First-principles data

Within optB88-vdW, AlFeRuTa [F-43m, no. 216] is found to have a volume of the unit cell (16 atoms) of 222.3 Å³.
Within r²SCAN, H3S2Zr2 [R3m, no. 160] is found to have a volume of the unit cell (hexagonal axes, Z = 3) of 253.9 Å³.
Within PET-OMAD-S (machine-learned potential), ordered Ge0.25Si0.75 [C2/m, no. 12] is found to have a volume of the unit cell of 329.8 Å³ and a number of atoms in the cell of 16.
CsHoSe2 [P63/mmc] was studied in GGA-PBE, where its volume of the unit cell (8 atoms) equals 260.5 Å³.
Within r²SCAN, Ag2BaF6Zn [P21/c, no. 14] is found to have a volume of the unit cell of 308.6 Å³ and a number of formula units Z of 2.
Within r2SCAN+D3(BJ), S8TaV2W [Pmm2, no. 25] is found to have a volume of the unit cell of 217.8 Å³ and a number of atoms in the cell of 12.
Within r²SCAN, ZrIrPdSn [F-43m] is found to have a volume of the unit cell of 282.2 Å³, a number of atoms in the cell of 16 and a volume per atom of 17.64 Å³.
Within GGA-PBE, HfO8Ti2Zr [C222, no. 21] is found to have a volume of the unit cell of 314.4 Å³, a number of formula units Z of 2 and a volume per atom of 13.10 Å³.
Within r2SCAN+rVV10, Br2Cl3Cs6H [C2/m, no. 12] is found to have a volume of the unit cell of 1014 Å³ and a number of formula units Z of 2.
Within HSE, AgBaO4P [P-421m, no. 113] is found to have a volume of the unit cell (14 atoms) of 265.9 Å³.
AlAu6Ca4Ga7In2 [I-42m, no. 121] was studied in r²SCAN, where its volume of the unit cell equals 829.4 Å³, its number of formula units Z equals 2 and its volume per atom equals 20.73 Å³.
Cd3ZnS2Se2 [Cm] was studied in CHGNet 0.3.0 (machine-learned potential), where its volume of the unit cell equals 420.6 Å³, its number of formula units Z equals 2 and its volume per atom equals 26.29 Å³.